Simulation summary

W₇V₂N₁₀ in No. 25
functional: r²SCAN
remark: the magnetic order is undecided
total spin moment: 1.34 μB/formula unit

ZrSc₂N₂ in No. 71
functional: r²SCAN
total spin moment: 0.00 μB/formula unit